| Crystal | Case | Theory | Remark | q_min (most negative stable charge) [e] |
|---|---|---|---|---|
| zinc-blende BAs | (Si_As + V_As) complex | DFT-HSE06 | Si_As–v_As(-2) can rearrange into a lower defect; shallow levels aren't counted | -2 |